We ran DFT-r2SCAN on CeCs₂F₁₂Pd₃ (space group R3̄m) and found that its enthalpy of formation is -2.46 eV per atom.
When BaBiF7 (space group Pa-3) is calculated with DFT-r2SCAN, the enthalpy of formation is -2.83 eV per atom.
We ran DFT-r2SCAN on ZrRh$_{5}$Si (space group P4/mmm) and found that its enthalpy of formation is -0.68 eV per atom.
When Ta$_{4}$WReB$_{4}$ (space group P4/m) is calculated with DFT-r2SCAN, the enthalpy of formation is -0.75 eV per atom.
We ran DFT-r2SCAN on Ce$_{3}$SbN (space group P6$_{3}$/mmc) and found that its enthalpy of formation is -1.21 eV per atom.
We ran DFT-r2SCAN on half-Heusler ThPtSn and found that its enthalpy of formation is -1.18 eV per atom.
When PtAsS (space group P2$_{1}$3) is calculated with DFT-PBEsol, the enthalpy of formation is -0.45 eV per atom.
When Bi$_{2}$Sb$_{2}$Te$_{3}$ (space group R-3m) is calculated with r2SCAN+rVV10, the enthalpy of formation is -0.18 eV per atom.
When AgZn2Al3 (space group Cmc21) is calculated with DFT-r2SCAN, the enthalpy of formation is 0.06 eV per atom.
When VRh$_{3}$Pt$_{12}$ (space group P4/mmm) is calculated with DFT-r2SCAN, the enthalpy of formation is -0.15 eV per atom.
When Ti$_{4}$NbTe$_{8}$ (space group C2/m) is calculated with r2SCAN+rVV10, the enthalpy of formation is -0.78 eV per atom.
We ran r2SCAN+rVV10 on K$_{2}$InAlSe$_{4}$ (space group I-4) and found that its enthalpy of formation is -1.18 eV per atom.